Calculated properties

In2Ti3S8 (C2/m)
functional: r2SCAN
Ti–S nearest-neighbor distance: 2.38 Å
In–S nearest-neighbor distance: 2.45 Å

Ca7CrN6 (calcium chromium nitride) (Pbcn)
functional: r2SCAN
Cr–N nearest-neighbor distance: 1.84 Å
Ca–N nearest-neighbor distance: 2.33 Å

ZnSn2F6 (zinc tin fluoride) (P21/c)
functional: r2SCAN
Zn–F nearest-neighbor distance: 2.01 Å
Sn–F nearest-neighbor distance: 2.08 Å

Cl7SeZr3 (P3m1)
functional: r2SCAN+rVV10
Zr–Cl nearest-neighbor distance: 2.53 Å
Zr–Se nearest-neighbor distance: 2.62 Å

Mg-Zn-Sn compound Mg2Zn3Sn (P63/mmc)
functional: r2SCAN
nearest-neighbour Zn–Zn distance: 2.48 Å
Mg–Zn nearest-neighbor distance: 2.96 Å
Zn–Sn nearest-neighbor distance: 3.04 Å

C4HBr2NO2 (P21/c)
functional: r2SCAN+rVV10
H–N nearest-neighbor distance: 1.02 Å
C–O nearest-neighbor distance: 1.21 Å
nearest-neighbour C–C distance: 1.34 Å
C–Br nearest-neighbor distance: 1.84 Å

Na3Ce3PuS8 (R-3m)
functional: r2SCAN+rVV10
Pu–S nearest-neighbor distance: 2.75 Å
Ce–S nearest-neighbor distance: 2.82 Å
Na–S nearest-neighbor distance: 2.93 Å

Sc-Zr-Ti compound Sc2Zr4Ti (R3m)
functional: r2SCAN
Zr–Ti nearest-neighbor distance: 2.99 Å
Sc–Zr nearest-neighbor distance: 3.19 Å
nearest-neighbour Zr–Zr distance: 3.19 Å
nearest-neighbour Sc–Sc distance: 3.22 Å

C19H15BrN2O (P-1)
functional: r2SCAN+rVV10
H–N nearest-neighbor distance: 1.01 Å
H–O nearest-neighbor distance: 1.04 Å
C–H nearest-neighbor distance: 1.08 Å
C–N nearest-neighbor distance: 1.30 Å
C–O nearest-neighbor distance: 1.34 Å
nearest-neighbour C–C distance: 1.38 Å

Na3Sr2NpO6 (sodium strontium neptunium oxide) (C2/m)
functional: r2SCAN
Np–O nearest-neighbor distance: 2.15 Å
Na–O nearest-neighbor distance: 2.43 Å
Sr–O nearest-neighbor distance: 2.50 Å

Cr-Pd-Cu compound CrPd5Cu2 (Pbam)
functional: r2SCAN
Cr–Pd nearest-neighbor distance: 2.60 Å
Pd–Cu nearest-neighbor distance: 2.65 Å

Sr2Pt4InAl3 (P-4m2)
functional: r2SCAN
Pt–Al nearest-neighbor distance: 2.50 Å
Pt–In nearest-neighbor distance: 2.67 Å
Sr–Pt nearest-neighbor distance: 3.32 Å

CsAuBr6 (cesium gold bromide) (P-1)
functional: r2SCAN+rVV10
nearest-neighbour Br–Br distance: 2.43 Å
Au–Br nearest-neighbor distance: 2.45 Å
Cs–Br nearest-neighbor distance: 3.66 Å

AgAsCl6Tl2 (I4/m)
functional: r2SCAN+rVV10
As–Cl nearest-neighbor distance: 2.49 Å
Ag–Cl nearest-neighbor distance: 2.62 Å
Tl–Cl nearest-neighbor distance: 3.26 Å

Ag2Sc2PaS6 (silver scandium protactinium sulfide) (C2/m)
functional: r2SCAN
Ag–S nearest-neighbor distance: 2.50 Å
Sc–S nearest-neighbor distance: 2.60 Å
Pa–S nearest-neighbor distance: 2.70 Å

Cu-Au-Al compound Cu2Au6Al (C2/m)
functional: r2SCAN
Au–Al nearest-neighbor distance: 2.60 Å
Cu–Au nearest-neighbor distance: 2.68 Å

Ta2NbSe6 (tantalum niobium selenide) (C2/m)
functional: r2SCAN+rVV10
Ta–Se nearest-neighbor distance: 2.50 Å
Nb–Se nearest-neighbor distance: 2.63 Å

C2H2BrN3Zn (P21/c)
functional: r2SCAN+rVV10
C–H nearest-neighbor distance: 1.08 Å
C–N nearest-neighbor distance: 1.32 Å
Zn–N nearest-neighbor distance: 1.99 Å
Zn–Br nearest-neighbor distance: 2.35 Å

K6FeF12 (potassium iron fluoride) (R-3)
functional: r2SCAN+U
Fe–F nearest-neighbor distance: 1.96 Å
nearest-neighbour F–F distance: 1.97 Å
K–F nearest-neighbor distance: 2.61 Å

huntite-type B4Fe3GdO12
functional: r2SCAN+U
B–O nearest-neighbor distance: 1.37 Å
Fe–O nearest-neighbor distance: 1.98 Å
Gd–O nearest-neighbor distance: 2.37 Å

C26H30I6N4S2 (P-1)
functional: r2SCAN+rVV10
C–H nearest-neighbor distance: 1.08 Å
C–N nearest-neighbor distance: 1.28 Å
nearest-neighbour C–C distance: 1.39 Å
C–S nearest-neighbor distance: 1.71 Å
H–I nearest-neighbor distance: 2.91 Å
nearest-neighbour I–I distance: 2.93 Å

Sr6Sn2Si (strontium tin silicide) (P-62m)
functional: r2SCAN
Sr–Si nearest-neighbor distance: 3.32 Å
Sr–Sn nearest-neighbor distance: 3.34 Å

Ca3Pd2Sb4 (calcium palladium antimonide) (C2/m)
functional: r2SCAN+rVV10
Pd–Sb nearest-neighbor distance: 2.69 Å
Ca–Pd nearest-neighbor distance: 2.99 Å
Ca–Sb nearest-neighbor distance: 3.24 Å

SrRu2Sn2B (strontium ruthenium tin boride) (P4/mmm)
functional: r2SCAN
Ru–B nearest-neighbor distance: 2.14 Å
Ru–Sn nearest-neighbor distance: 2.70 Å
Sr–B nearest-neighbor distance: 3.14 Å

MgMn2RuC (magnesium manganese ruthenium carbide) (P4/mmm)
functional: r2SCAN
Ru–C nearest-neighbor distance: 2.01 Å
Mn–C nearest-neighbor distance: 2.02 Å
Mg–Mn nearest-neighbor distance: 2.85 Å

KCuPuTe3 (potassium copper plutonium telluride) (Cmcm)
functional: r2SCAN+rVV10
Cu–Te nearest-neighbor distance: 2.60 Å
Pu–Te nearest-neighbor distance: 3.03 Å
K–Te nearest-neighbor distance: 3.50 Å

YNi6P4 (yttrium nickel phosphide) (P-6m2)
functional: r2SCAN
Ni–P nearest-neighbor distance: 2.23 Å
Y–P nearest-neighbor distance: 2.80 Å

RbLiFeSe2 (rubidium lithium iron selenide) (I-4m2)
functional: r2SCAN
Fe–Se nearest-neighbor distance: 2.50 Å
Li–Se nearest-neighbor distance: 2.50 Å
Rb–Se nearest-neighbor distance: 3.65 Å

Ca4GeS5 (I4)
functional: r2SCAN
Ge–S nearest-neighbor distance: 2.39 Å
Ca–S nearest-neighbor distance: 2.82 Å

Sr2AuSb (strontium gold antimonide) (Fm-3m)
functional: r2SCAN+rVV10
Sr–Au nearest-neighbor distance: 3.39 Å
Sr–Sb nearest-neighbor distance: 3.39 Å

KAgRe2O8 (C2/m)
functional: r2SCAN
Re–O nearest-neighbor distance: 1.73 Å
Ag–O nearest-neighbor distance: 2.40 Å
K–O nearest-neighbor distance: 2.68 Å

Sr-Ca-Au-Al compound Sr2CaAu4Al3 (P-4m2)
functional: r2SCAN
Au–Al nearest-neighbor distance: 2.54 Å
Ca–Au nearest-neighbor distance: 2.86 Å
Sr–Au nearest-neighbor distance: 3.41 Å